Computed values

With DFT-r2SCAN, we obtain for the 121Sb Mössbauer effect in SnIr₂LaSb (#129) a Sb isomer shift relative to InSb of 2.12 mm/s, an e²qQ for Sb of 4.99 mm/s, a zz component of the Sb electric-field-gradient tensor in its principal axis system of -11.4 ×10²¹ V/m² and a quadrupole asymmetry parameter for antimony of 0.00.

Calculations on the 121Sb Mössbauer effect in BiCu₂BaSb (#129) with r2SCAN+rVV10 yield a Sb isomer shift relative to InSb of 1.54 mm/s, an e²qQ for Sb of -0.69 mm/s, a zz component of the Sb electric-field-gradient tensor in its principal axis system of 1.57 ×10²¹ V/m² and a quadrupole asymmetry parameter for antimony of 0.00.

With DFT-r2SCAN, we obtain for the 121Sb Mössbauer effect in CrSr₂SbO₆ (#14) a Sb isomer shift relative to InSb of 8.82 mm/s and an e²qQ for Sb of -0.30 mm/s.